Formula & Space group & Functional & Result \\
\hline
SnTiSrBaO$_6$ & Pmmm & PBE & unit cell volume 134.3 Å³; number of formula units Z 1; volume per atom 13.43 Å³ \\
ZnMgO$_2$ & P4/mmm & PBE & unit cell volume 39.65 Å³; number of formula units Z 1 \\
GaPbSbO$_6$ & P$\bar{3}$1c & r2SCAN & unit cell volume (18 atoms) 211.1 Å³ \\
CuGeIn2O5 & P3m1 & rev-vdW-DF2 & unit cell volume (9 atoms) 113.3 Å³ \\
Rh$_2$HfGd & P4/mmm & r2SCAN & unit cell volume (Z = 1) 75.16 Å³ \\
VErO$_4$ & I4$_1$/a & r2SCAN & unit cell volume 278.5 Å³; number of atoms in the cell 24 \\
Cr$_4$MnCdS$_8$ & F$\bar{4}$3m & r2SCAN & unit cell volume 1058 Å³; number of atoms in the cell 56; volume per atom 18.89 Å³ \\
SiGe & Imm2 & r2SCAN & unit cell volume 255.9 Å³; number of formula units Z 6 \\
InV$_3$ & Pm$\bar{3}$n & MS-PBEl & unit cell volume 122.4 Å³; number of formula units Z 2 \\
Ga$_2$Sm & P6/mmm & r2SCAN & unit cell volume 65.28 Å³; number of atoms in the cell 3; volume per atom 21.76 Å³ \\
paraelectric CsH$_2$PO$_4$ & - & PBEsol & unit cell volume (Z = 2) 231.5 Å³ \\
In2GaAlS6 & P-6m2 & SevenNet-0 (machine-learned potential) & unit cell volume 215.7 Å³; number of formula units Z 1; volume per atom 21.57 Å³ \\